Computed values

trigonal Cl6 K1 Mn1 Rh1 [P312] was studied in r2SCAN+U+rVV10, where its energy above the ground-state hull equals 31 meV/atom and its ρ_calc equals 2.89 g/cc.